[r2SCAN+rVV10] LiLaTe2 in P21/c: density = 5.57 g/cm^3, signed distance to the hull of all other phases (positive above) = 24 meV atom⁻¹, cohesive energy of the solid = 4.31 eV atom⁻¹